compound & space group & theory & result \\
\hline
Sc$_{2}$AuGa$_{2}$ & P4/mbm, no. 127 & r²SCAN & electrons per atom (filled shells, Sc 3d) 1.8; band centre from the Fermi level (filled shells, Sc 3d) -1.62 eV; electrons per atom (filled shells, Au 5d) 9.5; band centre from the Fermi level (filled shells, Au 5d) -5.18 eV; electrons per atom (filled shells, Ga 4s) 1.2; band centre from the Fermi level (filled shells, Ga 4s) -6.89 eV \\
Ti$_{2}$Ni$_{3}$Zn & P$\bar{3}$m1, no. 164 & r²SCAN & electrons per atom (filled shells, Ti 3d) 3.0; band centre from the Fermi level (filled shells, Ti 3d) -2.47 eV; electrons per atom (filled shells, Ni 3d) 8.8; band centre from the Fermi level (filled shells, Ni 3d) -2.42 eV; electrons per atom (filled shells, Zn 3d) 9.9; band centre from the Fermi level (filled shells, Zn 3d) -7.33 eV \\
C$_{17}$H$_{18}$N$_{2}$O & P$\bar{1}$, no. 2 & r²SCAN+rVV10 & electrons per atom (filled shells, N 2p) 3.5; band centre from the valence band top (filled shells, N 2p) -3.79 eV \\
LaMgRhIn$_{3}$ & Pmma, no. 51 & r²SCAN & electrons per atom (filled shells, In 5s) 1.1; band centre from the Fermi level (filled shells, In 5s) -5.68 eV; electrons per atom (filled shells, In 5p) 2.3; band centre from the Fermi level (filled shells, In 5p) -2.54 eV \\
tetragonal TmFe₂Ge₂ & I4/mmm, no. 139 & r²SCAN & electrons per atom (filled shells, Tm 5d) 2.3; band centre from the Fermi level (filled shells, Tm 5d) -2.98 eV; electrons per atom (filled shells, Fe 3d) 6.7; band centre from the Fermi level (filled shells, Fe 3d) -2.79 eV; electrons per atom (filled shells, Ge 4s) 1.3; band centre from the Fermi level (filled shells, Ge 4s) -9.55 eV \\
La4CO3 & P2/c & r²SCAN & electrons per atom (filled shells, O 2p) 4.8; band centre from the Fermi level (filled shells, O 2p) -4.89 eV \\
lutetium molybdate (Lu$_{2}$Mo$_{3}$O$_{12}$) & Pbcn, no. 60 & r²SCAN & electrons per atom (filled shells, O 2p) 4.8; band centre from the valence band top (filled shells, O 2p) -1.67 eV \\
Co$_{2}$HfGe & Cmcm, no. 63 & r²SCAN & electrons per atom (filled shells, Ge 4p) 3.2; band centre from the valence band top (filled shells, Ge 4p) -4.16 eV \\
Au$_{3}$GeSb$_{2}$ & I4/mmm, no. 139 & r²SCAN & electrons per atom (filled shells, Au 5d) 9.6; band centre from the Fermi level (filled shells, Au 5d) -4.81 eV; electrons per atom (filled shells, Ge 4s) 1.8; band centre from the Fermi level (filled shells, Ge 4s) -7.95 eV; electrons per atom (filled shells, Ge 4p) 2.5; band centre from the Fermi level (filled shells, Ge 4p) -3.36 eV \\
GdCdTiSbO$_{7}$ & Imma, no. 74 & r²SCAN & electrons per atom (filled shells, Ti 3d) 1.9; band centre from the valence band top (filled shells, Ti 3d) -3.10 eV; electrons per atom (filled shells, Sb 5s) 0.6; band centre from the valence band top (filled shells, Sb 5s) -7.85 eV; electrons per atom (filled shells, Sb 5p) 1.0; band centre from the valence band top (filled shells, Sb 5p) -4.52 eV \\
C$_{8}$H$_{24}$N$_{6}$NiO$_{4}$ & P$\bar{1}$, no. 2 & r²SCAN+rVV10 & electrons per atom (filled shells, N 2p) 3.4; band centre from the valence band top (filled shells, N 2p) -6.56 eV; electrons per atom (filled shells, H 1s) 0.6; band centre from the valence band top (filled shells, H 1s) -6.43 eV; electrons per atom (filled shells, Ni 3d) 8.3; band centre from the valence band top (filled shells, Ni 3d) -2.05 eV \\
α-calcium pentafluoroaluminate & C2/c, no. 15 & r²SCAN & electrons per atom (filled shells, Al 3p) 0.5; band centre from the valence band top (filled shells, Al 3p) -3.22 eV; electrons per atom (filled shells, F 2p) 5.7; band centre from the valence band top (filled shells, F 2p) -1.78 eV \\